Computed values

PBE predicts that HfIrAu [F-43m] has a total magnetic moment per atom of 0.0 μB/atom. r2SCAN+rVV10 predicts that Ca$_3$Pd$_2$H$_7$ [I4/mmm] has an average volume per atom of 11 Å^3/atom. self-consistent phonons (a learned potential corrected by r2SCAN+rVV10, on DFT's structure as the potential relaxed it when warm) predicts that SrSn$_4$Te$_5$ [I4/m] (temperature: 600) has a lowest static phonon frequency in the supercell at 600 K (SCPH, r2SCAN-corrected potential) of 19 cm-1, a SCPH static frequency of the lowest cell-doubling phonon at 600 K with an r2SCAN-corrected MLIP of 26 cm-1, a static frequency of the lowest-lying zone-centre optic mode at 600 K by SCPH with an interatomic potential corrected to the r2SCAN level of 36 cm-1, a static frequency of the softest zone-centre optic mode, when that mode is polar, from SCPH at 600 K using an r²SCAN-corrected interatomic potential of 36 cm-1, an anharmonicity score σ^A at 600 K from SCPH using an r2SCAN+rVV10-corrected MLIP of 0.49 and a volume at 600 K from SCPH with an r2SCAN-corrected machine-learned potential of 34.20 Å^3/atom. r2SCAN predicts that Al2UO6 [P-31m] has a mass density of 6.87 g/cc, a formation energy ΔE$_{cp}$ relative to the most competing phases of 14 meV atom⁻¹ and a cohesive energy per atom of 6.56 eV/atom.